Calculated properties

- NbAu in P4/mmm: DFT (LDA) conventional cell volume 33.13 Å³, number of formula units Z 1, volume per atom 16.57 Å³
- hexagonal Al in P6/mmm: PET-OMat-S (machine-learned potential) conventional cell volume (3 atoms) 51.21 Å³, volume per atom 17.07 Å³
- rhombohedral In₂Ga₃N₃Bi₂ in R3m: DFT-HSE06 unit cell volume (hexagonal axes) 568.8 Å³, number of atoms in the cell 30
- cubic Pt₄FeZr in F4̄3m: EAM (force field) cell volume V (24 atoms) 379.4 Å³
- orthorhombic Cr₃CAs in Cmcm: DFT-r2SCAN unit cell volume 251.6 Å³, number of atoms in the cell 20
- orthorhombic AlYEr in Pnma: DFT-r2SCAN volume of the unit cell (12 atoms) 311.8 Å³
- rutile TiO₂ in P4₂/mnm: DFT (LDA) unit cell volume (Z = 2) 60.35 Å³
- hexagonal Al₂Cr in P6/mmm: DFT-PBEsol volume of the unit cell (3 atoms) 40.42 Å³
- PdAg in P-6m2: DFT-r2SCAN unit-cell volume (2 atoms) 32.06 Å³
- MgZn3SeTe3 in Cm: DFT-HSE06 conventional cell volume 457.1 Å³, number of formula units Z 2
- A15 AlMo₃: revPBE+D3 cell volume 116.8 Å³, number of atoms in the cell 8
- Pd4AuIn in C2/m: PET-MAD-S 1.6 (machine-learned potential) unit-cell volume 193.1 Å³, number of formula units Z 2
- orthorhombic Be₂RaAs₂ in Pnma: DFT-r2SCAN volume of the conventional unit cell (20 atoms) 413.8 Å³
- tetragonal InGa₂YN₄ in I4̄m2: DFT-PBEsol unit cell volume (Z = 2) 186.5 Å³
- cubic AlIrTiBe in F4̄3m: DFT-r2SCAN volume of the unit cell (Z = 4) 212.7 Å³
- triclinic Fe₈VO₃₂P₇ in P1: r²SCAN+U volume of the conventional unit cell (Z = 1) 785.3 Å³, volume per atom 16.36 Å³